{"compound": "Na6SrBr8", "space_group": "No. 225", "method": "r2SCAN+rVV10", "electrons per atom (filled shells, Br 4p)": 5.7, "band centre from the valence band top (filled shells, Br 4p) [eV]": -0.88}